Calculated properties

Pt2AlCu9 (P4/mmm) by MACE-MPA-0 (machine-learned potential) → unit cell volume (Z = 1) 153.6 Å³
TaPt3 (P21/m, no. 11) by SCAN → cell volume V (16 atoms) 243.8 Å³, volume per atom 15.24 Å³
TaGe (F-43m, no. 216) by RPBE → unit cell volume 205.7 Å³, number of formula units Z 4, volume per atom 25.71 Å³
Zr2In3 (Fdd2) by DFT (r2SCAN) → unit cell volume (Z = 8) 891.2 Å³, volume per atom 22.28 Å³
Ag2HgSnS2Te2 (Fmm2, no. 42) by DFT (r2SCAN) → volume of the unit cell (Z = 4) 932.7 Å³
Cs4SrCl6 (R-3c, no. 167) by r²SCAN+rVV10 → unit cell volume (hexagonal axes) 2457 Å³, number of formula units Z 6, volume per atom 37.23 Å³
Mg2SiSe4 (I-42m) by hybrid DFT (HSE06) → unit cell volume (Z = 2) 380.6 Å³, volume per atom 27.18 Å³
CrGe2 (P6222, no. 180) by LAK → cell volume V 125.9 Å³, number of atoms in the cell 9, volume per atom 13.99 Å³